Within DFT (r2SCAN), Ni₂ZrSc [#38] is found to have a conventional cell volume (Z = 2) of 131.1 Å³ and a volume per atom of 16.39 Å³.
Within DFT (r2SCAN), AlLaGe₂ [#63] is found to have a conventional cell volume (Z = 4) of 361.0 Å³.
Within DFT (LDA), HfCrN2 [P-6m2] is found to have a conventional cell volume (4 atoms) of 38.30 Å³ and a volume per atom of 9.575 Å³.
Within DFT (r2SCAN), LiICl2 [P63/mmc] is found to have a conventional cell volume of 216.4 Å³ and a number of atoms in the cell of 8.